Task: estimate the DFT (r2SCAN) result for BaZn₂Sn₂ [I4/mmm].
Answer: bulk modulus B 50 GPa

Q: What does r2SCAN+U give for Na₄CoO₄ [P1̄]?
A: The bulk modulus B is 58 GPa.

Q: What does DFT (r2SCAN) give for Sr₂Au₃Zn₄Ga [P4̄m2]?
A: The bulk modulus B is 69 GPa.

Q: What does r2SCAN+U give for Mg₈MnMo₁₅O₃₂ [P1̄]?
A: The bulk modulus B is 158 GPa.